PBEsol+DMFT run on tetragonal WRh (space group P4/mmm) finished: Sommerfeld coefficient γ = 2.348 mJ/(mol K²)
PBEsol+DMFT run on tetragonal Pd2Al (space group I4/mmm) finished: Sommerfeld coefficient γ = 2.217 mJ/(mol K²)
PBEsol+DMFT run on tetragonal Ti2CuAu3 (space group P4mm) finished: Sommerfeld coefficient γ = 15.396 mJ/(mol K²)
PBEsol+DMFT run on MgNi4P2 (space group R-3m) finished: Sommerfeld coefficient γ = 11.494 mJ/(mol K²)
PBEsol+DMFT run on tetragonal FeMn4 (space group I4/m), external pressure of 12 GPa finished: Sommerfeld coefficient γ = 30.460 mJ/(mol K²)
PBEsol+DMFT run on ScWFe (space group Imma) finished: Sommerfeld coefficient γ = 10.746 mJ/(mol K²)
PBEsol+DMFT run on tetragonal Pd4Ag5(001) surface (space group I4/mmm), 4.0 Å thick film finished: Sommerfeld coefficient γ = 5.787 mJ/(mol K²)
PBEsol+DMFT run on orthorhombic Co2PtSiGe (space group Amm2), external pressure of 2 GPa finished: Sommerfeld coefficient γ = 18.250 mJ/(mol K²)
PBEsol+DMFT run on tetragonal Fe5B2Ga (space group I4/mcm) finished: Sommerfeld coefficient γ = 124.40 mJ/(mol K²)
PBEsol+DMFT run on hexagonal ScV2 (space group P6/mmm), +2% biaxial strain parallel to (0001) finished: Sommerfeld coefficient γ = 9.303 mJ/(mol K²)
PBEsol+DMFT run on MoVPt2Se8 (space group P2), sheet, 2 layers finished: Sommerfeld coefficient γ = 26.66 mJ/(mol K²)
PBEsol+DMFT run on orthorhombic HfZr2Pd4Ge2Si2 (space group Immm) finished: Sommerfeld coefficient γ = 6.39 mJ/(mol K²)